Computed values

compound & space group & system & method & result \\
\hline
monoclinic CaLaPd$_2$P$_2$ & C2/m & - & MS-B86bl & DOS near E$_F$ (about ±0.4 eV) 0.265 states/eV per atom \\
CaAuGa6 & P4/mmm & +3% biaxial strain in the (001) plane, other dimensions held & PBEsol & strain-induced change in total energy 13.79 meV atom⁻¹; mean in-plane normal stress in the tension-positive convention 3.535 GPa \\